First-principles data

Calculations on SrLa3Mn4O12 in Im-3m with r²SCAN+U yield a mean Bader charge (Sr) of 1.63 e, a mean Bader charge (La) of 2.17 e, a mean Bader charge (Mn) of 1.86 e and a mean Bader charge (O) of -1.30 e. With r²SCAN+rVV10, we obtain for La8Sn3Sb3 in C2 a mean Bader charge (La) of 1.33 e, a mean Bader charge (Sn) of -1.83 e and a mean Bader charge (Sb) of -1.73 e. With DFT-r2SCAN, we obtain for La4VOSe6 in P6_3mc a mean Bader charge (La) of 1.90 e, a mean Bader charge (V) of 1.19 e, a mean Bader charge (O) of -1.38 e and a mean Bader charge (Se) of -1.23 e. With DFT-r2SCAN, we obtain for PrAg2Si2 in I4/mmm a mean Bader charge (Pr) of 1.57 e, a mean Bader charge (Ag) of -0.36 e and a mean Bader charge (Si) of -0.42 e.